Computed values

According to PET-OMat-S (machine-learned potential), Ti2Pb3C3Sn2 (P3m1, trigonal) has a unit cell volume of 212.4 Å³, a number of formula units Z of 1 and a volume per atom of 21.24 Å³. At the PET-OMAD-S (machine-learned potential) level, GaAuLi2 (F-43m, cubic) shows a cell volume (16 atoms) of 231.1 Å³ and a volume per atom of 14.44 Å³. At the r2SCAN+rVV10 level, Sn3TaSe8 (P3m1, trigonal) shows a conventional cell volume of 306.0 Å³, a number of atoms in the cell of 12 and a volume per atom of 25.50 Å³. At the PET-OMat-S (machine-learned potential) level, Zn3Mg3Ni4Sr2 (Cmmm, orthorhombic) shows a unit cell volume (24 atoms) of 446.3 Å³. According to r2SCAN, TcCs2ClF5 (I4mm, tetragonal) has a unit cell volume (18 atoms) of 404.6 Å³ and a volume per atom of 22.48 Å³. At the r2SCAN+rVV10 level, RhLu3O6 (Ia-3, cubic) shows a unit cell volume of 1048 Å³ and a number of atoms in the cell of 80. According to r2SCAN, Li2Ba2SbBi (P-6m2, hexagonal) has a volume of the unit cell of 196.8 Å³ and a number of formula units Z of 1. At the revPBE level, Sn3HfO8 (P-42m, tetragonal) shows a unit cell volume (Z = 1) of 145.7 Å³ and a volume per atom of 12.14 Å³.